formula & symmetry & functional & formation energy [eV/atom] \\
\hline
W$_{2}$Si$_{2}$N$_{5}$ & P3m1 & GGA-PBE & -0.71 \\
NiBe$_{2}$B$_{3}$ & P2$_{1}$/m & r²SCAN & -0.06 \\
Pd$_{3}$Te$_{4}$ & R$\bar{3}$m & r2SCAN+rVV10 & -0.33 \\
TmMgPd$_{2}$H$_{3}$ & R$\bar{3}$m & r²SCAN & -0.57 \\
Cs$_{2}$SeF$_{6}$ & Fm$\bar{3}$m & r2SCAN+rVV10 & -2.44 \\
IrSn$_{2}$ & Fm$\bar{3}$m & MACE-MPA-0 (machine-learned potential) & -0.29 \\
Ti3AgN & Cmcm & r²SCAN & -0.84 \\
Th$_{2}$Te & I4/mmm & r2SCAN+rVV10 & -0.60 \\